Computed values

crystal & symmetry & case & method & remark & result \\
\hline
BaSbO$_{2}$Cl & Cmcm, #63 & substitutional Fe impurity at the Sb site & r2SCAN with HSE06 band edges & - & zero-phonon energy for hole capture at a centre of charge -1 2.20 eV; d$_{FC}$ (hole capture, initial charge state -1) 1.15 eV; average phonon energy ⟨ħω⟩ for hole trapping at a defect of charge -1 58 meV; lower bound to the Huang-Rhys S factor for hole capture at a centre in charge state -1 19.7; classical barrier for nonradiative hole capture in charge state -1 0.24 eV; emission maximum assuming radiative hole capture by a center of charge -1 1.05 eV \\
glassy HfO$_{2}$ & - & Na interstitial defect, site average & r2SCAN & the same calculation in HSE06 failed its lab check; a learned potential made the glass & (1+/0) defect level above the top of the valence band 3.95 eV \\
AcGa3(BO3)4 & R32 & - & r2SCAN & - & Ga 4s orbital occupancy per atom 0.5; gallium 4s band centre (filled states only, valence band top at zero) -6.73 eV; Ga 4p orbital occupancy per atom 0.8; gallium 4p band centre (filled states only, valence band top at zero) -4.58 eV; Ac 6d orbital occupancy per atom 1.0; actinium 6d band centre (filled states only, valence band top at zero) -3.19 eV \\
Cu$_{2}$HgF$_{8}$ & P4/mcc, #124 & - & r2SCAN & - & cell volume per atom 13.5 A^3/atom \\